Computed values

At the PET-OMat-S (machine-learned potential) level, Co2NiAgAl4 (space group #65) shows a conventional cell volume of 206.6 Å³ and a number of atoms in the cell of 16.

At the PBEsol level, In3GaAl3P7 (space group R3m) shows a unit cell volume (hexagonal axes, 42 atoms) of 942.7 Å³.

According to MACE-MPA-0 (machine-learned potential), monoclinic zinc tungstate has a unit cell volume (12 atoms) of 139.2 Å³ and a volume per atom of 11.60 Å³.

At the r2SCAN level, AlAuOSe (space group Cmme) shows a conventional cell volume of 255.0 Å³, a number of atoms in the cell of 16 and a volume per atom of 15.94 Å³.